| Formula | Space group | Method | Mean Bader basin volume (Cs) [Å³] | Mean Bader basin volume (Na) [Å³] | Mean Bader basin volume (Zn) [Å³] | Mean Bader basin volume (Te) [Å³] |
|---|---|---|---|---|---|---|
| CsNaZnTe2 | C2/c | r2SCAN+rVV10 | 43.5 | 10.5 | 17.4 | 54.0 |